DFT results

compound & space group & case & method & remark & result \\
\hline
Mg2BaGe & No. 129 & - & DFT-r2SCAN & - & Bader volume averaged over Ba sites 30.1 Å³; Bader volume averaged over Mg sites 19.2 Å³; Bader volume averaged over Ge sites 45.9 Å³ \\
Zr5Si3P & No. 193 & - & DFT-r2SCAN & - & shear modulus 93.8 GPa; Young's modulus E 229 GPa; Poisson's ratio 0.22; volumetric mass density 5.76 g/cm3; modulus of hydrostatic compression 136 GPa; AU 0.16 \\
Pd2Ca3P4 & No. 12 & - & DFT-r2SCAN & - & imaginary part of the interband dielectric function at 0.5 eV 12; imaginary part of the interband dielectric function at 0.75 eV 8.5; imaginary part of the interband dielectric function at 1 eV 8.3; imaginary part of the interband dielectric function at 1.25 eV 6.4; imaginary part of the interband dielectric function at 1.5 eV 8.2; imaginary part of the interband dielectric function at 2 eV 8.3 \\
Sc3PtZn2 & P-3m1 & - & DFT-r2SCAN & - & shear modulus 46.7 GPa; Young's modulus E 122 GPa; Poisson's ratio 0.30; volumetric mass density 7.06 g/cm3; modulus of hydrostatic compression 103 GPa; AU 1.6 \\
PtIrW2 & No. 25 & (3,3) superlattice & SevenNet-0 (machine-learned potential) & - & cell volume per atom 15.5 Å³/atom \\
Pt2P3N & No. 4 & - & DFT-r2SCAN & - & mean nearest-neighbour distance of N 1.690 Å \\
Zn2Ge2AsP3 & No. 5 & phosphorus vacancy defect, site 2b, x/a = 0, y/b = 0.76, z/c = 0.5 & r2SCAN with HSE06 band edges & further charges may be stable & zero-phonon transition energy for electron capture by the q = 0 defect 1.01 eV; lattice reorganization energy λ (e⁻ capture, initial q = 0) 0.19 eV; average phonon energy ⟨ħω⟩ for electron trapping at a defect of charge 0 27 meV; Huang–Rhys factor S (lower bound, electron capture, q = 0) 7.0; classical barrier height Eb for radiationless electron capture at defect charge 0 0.92 eV; luminescence peak if a centre of charge 0 captures an electron radiatively 0.83 eV \\
Rb2Ti6O13 (rubidium hexatitanate) & No. 12 & 300 K & DFT-r2SCAN & - & phonon thermal conductivity in the a direction inside one 100 nm grain 2.0 W/(m·K); b-axis lattice thermal conductivity of a single 100 nm grain 4.7 W/(m·K); κL ∥ c (within one 100 nm grain) 2.8 W/(m·K) \\
AuPt7 & No. 225 & - & DFT-r2SCAN & - & formation energy per atom 0.03 eV/atom \\
half-Heusler BiPdNd & - & holes & r2SCAN with spin–orbit coupling & The undoped crystal's own electrons and holes change the coefficient by 10 μV/K or more up to 10¹⁹ per cm³ at 300 K, up to 10¹⁹ at 600 K and up to 10²⁰ at 900 K, and the second set's often at heavier doping and lower temperature too. Those values, of which some even have their sign reversed, hang on the gap, and on giving electrons and holes the same relaxation time. In the DFT code and without spin-orbit coupling, HSE06 gives these bands a gap of 0.35 eV & S (600 K, doping 1e+18 cm⁻³) 2 μV K⁻¹; S (600 K, doping 1e+19 cm⁻³) 50 μV K⁻¹; S (600 K, doping 1e+20 cm⁻³) 114 μV K⁻¹ \\
amorphous Hf81La19 oxide & - & - & r2SCAN+rVV10 & a learned potential made the glass & gravimetric density 8.734 g/cm3; elastic modulus 132.991 GPa; average cation coordination 6.466; average bond distance 2.186 Å; formation energy E_f -3.755 eV/atom \\
hexagonal La (0001)/orthorhombic RuSb2 (110) stack & - & - & r2SCAN+rVV10 & this method failed a lab check: work of separation & interface separation energy 2.56 J m-2 \\